DFT results

## NbRe [Pm-3m, cubic]
DFT-r2SCAN results
cell volume V (2 atoms): 32.48 Å³

## Na2AlScTeSe3 [C2/m, monoclinic]
PET-OMat-S (machine-learned potential) results
volume of the conventional unit cell (Z = 4): 777.9 Å³
volume per atom: 24.31 Å³

## KTlCdSnTe4 [I222, orthorhombic]
DFT-HSE06 results
volume of the unit cell (Z = 2): 552.3 Å³

## RbHgGa2I8 [P-3, trigonal]
r²SCAN+rVV10 results
unit cell volume (Z = 1): 497.3 Å³

## YCo3NiSn [P2/m]
DFT-PBEsol results
cell volume V (6 atoms): 88.19 Å³
volume per atom: 14.70 Å³

## RbKMg2F6 [Fm-3m]
DFT-PBE results
unit cell volume: 548.0 Å³
number of formula units Z: 4

## Co2PdNi9 [P4/mmm, tetragonal]
DFT-r2SCAN results
volume of the conventional unit cell (Z = 1): 132.0 Å³
volume per atom: 11.00 Å³

## NaInGe2O6 [C2/c]
DFT-r2SCAN results
unit cell volume (40 atoms): 502.8 Å³

## Ba2TaN3 [Cmcm, orthorhombic]
DFT-r2SCAN results
unit-cell volume (Z = 4): 506.6 Å³
volume per atom: 21.11 Å³

## KThCl3F2 [Pnma, orthorhombic]
r²SCAN+rVV10 results
volume of the conventional unit cell: 601.2 Å³
number of formula units Z: 4

## HfTi5CuTe2 [Amm2]
DFT-PBEsol results
volume of the conventional unit cell: 318.9 Å³
number of formula units Z: 2

## SnPtS3Te [P3m1]
rev-vdW-DF2 results
cell volume V (6 atoms): 136.8 Å³

## CaZn2Si [R-3m]
HSE12s results
volume of the unit cell (hexagonal axes): 250.8 Å³
number of formula units Z: 3

## HgPbSTe [R3m, rhombohedral]
DFT-PBEsol results
cell volume (hexagonal axes, 12 atoms): 372.9 Å³

## Mo10Ru15Ir14Zn21 [C2/m, monoclinic]
DFT-r2SCAN results
cell volume V: 1684 Å³
number of atoms in the cell: 120

## NbW2Si6 [C222, orthorhombic]
MACE-MPA-0 (machine-learned potential) results
cell volume (Z = 2): 247.7 Å³